DFT results

Ca3ZrSi2O9 (P21/c), Ca vacancy, site 4e at 0.36 0.08 0.39 | r2SCAN with HSE06 band edges | ε(2-/-) − E$_v$ 1.86 eV | E$_c$ − ε(2-/-) 4.48 eV
hexagonal B2Rh3Tm (P6/mmm, No. 191) | r²SCAN | Fermi-level density of states 0.35 per eV per atom
V7Ir6 (R-3m) | r²SCAN | density of states at the Fermi energy including spin-orbit interaction 0.75 per eV per atom | cohesive energy E$_c$ including the spin-orbit interaction 5.79 eV per atom
rhodonite (MnSiO$_3$), (1$\bar{1}$1) slab | r2SCAN+U | E$_{surf}$ 0.83 J/m^2
BaNi$_3$Ga$_2$ (P6/mmm) | HSE06 | formation enthalpy -0.33 eV per atom
Fe$_2$Pd$_3$Pt$_3$ (Fmmm) | HSE06 (remark: not the ground state) | calculated electronic band gap 0.00 eV
hexagonal VB$_2$, strained +3% in shear between [0001] and [1$\bar{1}$00] | PBEsol (remark: without LO-TO splitting) | top zone-centre optical mode 946 1/cm
PtS (P4$_2$/m) | rev-vdW-DF2 | calculated electronic band gap 0.22 eV [expt.: PtS (P42/mmc): optical gap 0.8 eV (298 K)]
Y$_3$Ir$_2$AuZn$_3$ (P$\bar{6}$2m) | r²SCAN | incompressibility 109 GPa
Na$_3$BaSr$_2$Bi$_3$ (Amm2) | r2SCAN+rVV10 | electron effective mass for density of states calculations 0.099 m₀ | CB effective density of states at 300 K 7.8e+17 per cm³ | spacing of the two lowest CBs 0.31 eV | m$_h$* 0.44 m₀ | valence band DOS mass 0.60 m₀ | hole effective density of states (Nv) at 300 K 1.2e+19 per cm³
Sc$_2$Pd$_2$ZnAu (Amm2) | PBEsol | incompressibility 130 GPa
CsLiAc$_2$Se$_4$ (Cmcm) | r2SCAN+rVV10 | occupied Se 4p band centre relative to the VBM -1.12 eV
2H-TaS$_2$, (0001) plane strained biaxially by +1%, remaining dimensions unchanged | r2SCAN+D3(BJ) | mean nearest-neighbor separation 2.475 Å | d$_{min}$(S–first shell) 2.475 Å | d$_{max}$ from S to its first coordination shell 2.475 Å
Co$_3$PdPt$_2$ (Amm2), spin polarisation off | HSE06 | calculated electronic band gap 0.00 eV
TaNbMn$_2$Fe$_2$ (Imm2), (1+1) SL | PBEsol | average volume per atom 12.5 Å³ per atom
Mn5GaSe8 (F-43m) | r²SCAN | Fermi-level density of states 0.32 per eV per atom
Sc$_5$Mg$_2$Pd$_2$Au (P4/mbm) | r²SCAN | CIE 1976 lightness 79 | a* 1 | yellowness (b*) 3 | chroma C* 4
KMgF$_3$(110) [Pm$\bar{3}$m]/SnO$_2$(100) [P4$_2$/mnm] | r2SCAN+rVV10 | work per unit area to separate the interface into two free surfaces 1.51 J/m^2 | minimum interfacial distance 2.07 Å | interfacial dipole energy -1.14 eV
YGaO$_2$S (P4mm) | HSE06+BSE | refractive index at 589 nm including excitonic effects 2.287
Li$_6$AmO$_6$ (R$\bar{3}$m) | r²SCAN | E_above_hull 4 meV atom⁻¹ | cohesive energy 4.38 eV per atom | mass density 4.33 g/cm³ | DFT+SOC formation energy -2.234 eV per atom
CdZnSe$_2$ (I$\bar{4}$2d) | r2SCAN+rVV10 | m$_e$* 0.12 m₀
Zr$_2$IrNi (Amm2) | PET-OMat-S (machine-learned potential) | arithmetic mean of the Voigt and Reuss shear moduli 38.62 GPa | aggregate Young's modulus Y (VRH) 107.0 GPa | Poisson's ratio (Voigt–Reuss–Hill average) 0.385 | longitudinal wave velocity of the polycrystalline aggregate 4.521 km/s | v$_t$ (polycrystal) 1.955 km/s | θ$_D$ from elastic constants 251.8 K
CuMgCoO4 (Imma) | r2SCAN+U | total magnetic moment per atom 0.00 μB/atom
Rb$_2$MoS$_4$ (Pnma) | r2SCAN+rVV10 | shear modulus 11 GPa | Young's modulus E 27 GPa